Computed values

When RbGe2Cl5 (Cmcm) is calculated with r2SCAN+rVV10, the average volume per atom is 27.4 A^3/atom.